| Crystal | Space group | Method | High-frequency dielectric constant | n | Optical anisotropy Δn | Below-bandgap Fresnel reflectance | αe [Å³ per formula unit] |
|---|---|---|---|---|---|---|---|
| triclinic YZr5O12 | No. 1 | HSE | 4.97 | 2.23 | 0.267 | 0.145 | 28.8 |